Simulation summary

Compound, Space group, Theory, Result
orthorhombic TiWB, Cmcm, r2SCAN, volume of the conventional unit cell 146.9 Å³; number of formula units Z 4
trigonal TlMgScCl6, P312, vdW-DF2, conventional cell volume 266.5 Å³; number of atoms in the cell 9
Li2ZnSiTe4, P1, PBEsol, volume of the conventional unit cell 448.1 Å³; number of atoms in the cell 16
Gd2S3-type scandium oxide, Pnma, HSE06, volume of the conventional unit cell 206.2 Å³; number of atoms in the cell 20; volume per atom 10.31 Å³
Al5Sb4P, R3m, r2SCAN+rVV10, unit cell volume (hexagonal axes) 819.9 Å³; number of formula units Z 3
cubic MoCo2Al, Fm-3m, EAM (force field), unit cell volume (16 atoms) 218.7 Å³
orthorhombic Nb3Ag2, Fmmm, r2SCAN, unit cell volume 353.8 Å³; number of atoms in the cell 20
orthorhombic AgMnAsO4, Pnma, r2SCAN+U+rVV10, volume of the conventional unit cell 348.3 Å³; number of atoms in the cell 28
tetragonal GaBAs2, P-4m2, LDA, unit cell volume 70.00 Å³; number of atoms in the cell 4
rhombohedral CuFeO3, R-3, r2SCAN+U, volume of the unit cell (hexagonal axes) 293.4 Å³; number of atoms in the cell 30
RuAl3, Cmcm, PBEsol, volume of the conventional unit cell 239.1 Å³; number of formula units Z 4; volume per atom 14.94 Å³
indium antimonide, -, r2SCAN, conventional cell volume (8 atoms) 281.8 Å³; volume per atom 35.22 Å³
triclinic K2SiC23N(PF6)F6, P1, r2SCAN+rVV10, volume of the conventional unit cell (40 atoms) 468.0 Å³
NdYCo8Ga2, P6/mmm, PBE, volume of the unit cell 175.4 Å³; number of formula units Z 1
monoclinic UO2(C2O4)·3H2O, P21/c, r2SCAN+rVV10, unit cell volume 837.4 Å³; number of formula units Z 4
cubic copper monotelluride, Fm-3m, r2SCAN+rVV10, volume of the unit cell 160.4 Å³; number of atoms in the cell 8; volume per atom 20.05 Å³